DFT results

Formula; Symmetry; Theory; Remark; Result
GaNd₃O₆; Cmc2₁; r2SCAN; signs depend on the cell's orientation; "r33 (ionic) 1.41 pm/V; r51 (ionic) -0.94 pm/V; r23 (ionic) -1.01 pm/V; r13 (ionic) -0.83 pm/V; r42 (ionic) -0.61 pm/V"
Ca₂TiO₉P₂; Cc; r2SCAN; signs depend on the cell's orientation; "r33 (ionic) -20.3 pm/V; r13 (ionic) -11.3 pm/V; r53 (ionic) -10.2 pm/V; r11 (ionic) -9.24 pm/V; r31 (ionic) -9.61 pm/V; r51 (ionic) -7.34 pm/V"
ZnCdTeSe; I2₁2₁2₁; r2SCAN and r2SCAN+rVV10; signs depend on the cell's orientation; "r63 (ionic) 0.45 pm/V; r41 (ionic) 0.38 pm/V; r52 (ionic) 0.34 pm/V"
Ga2Se2S; Cc; r2SCAN; signs depend on the cell's orientation; "r33 (ionic) 1.09 pm/V; r13 (ionic) -1.59 pm/V; r51 (ionic) -0.41 pm/V; r42 (ionic) -0.66 pm/V; r11 (ionic) 0.89 pm/V; r53 (ionic) 0.16 pm/V"